Computed values

CuGaSe4Zn2 (No. 160) by r2SCAN -> density ρ 5.30 g/cm^3
In3PtAu2 (P4/mmm) by PBEsol -> density ρ 13.65 g/cm^3, average nearest-neighbor distance 2.913 Å, a-axis length 3.535 Å, cell length c 9.087 Å, average of the 14 shortest interatomic distances from the In site 3.113 Å
AgCsPo3Th (No. 63) by r²SCAN+rVV10 -> density ρ 7.85 g/cm^3, energy above the lowest-energy combination of other phases -40 meV/atom, cohesive energy 3.88 eV atom⁻¹
AlW2 (No. 140) by PBEsol -> density ρ 14.45 g/cm^3, average nearest-neighbor distance 2.561 Å, a-axis length 6.046 Å, cell length c 4.962 Å, average of the 10 shortest interatomic distances from the Al site 2.577 Å